Simulation summary

At the MS2 level, HfCo3B (Pm-3m) shows a volume of 11.0 Å³/atom.
According to DFT-r2SCAN, half-Heusler HfRhAs (F-43m) has an electron Frohlich coupling of 0.160, an electron polaron binding of 4.7 meV, an electron polaron mass of 0.24 m_e, a hole Frohlich coupling of 0.218, a hole polaron binding of 6.4 meV and a hole polaron mass of 0.42 m_e.
According to r²SCAN with spin–orbit coupling, holes in the valence band of Ba2Y2O5 (C2/m) has a highest power factor over relaxation time (300 K) of 11 ×10¹⁰ W/(m K² s), a highest power factor over relaxation time (600 K) of 22 ×10¹⁰ W/(m K² s) and a highest power factor over relaxation time (900 K) of 27 ×10¹⁰ W/(m K² s).
At the r²SCAN+U level, AgCd2PuO6 (R3) shows a largest spin moment within a sphere of 1.49 μB.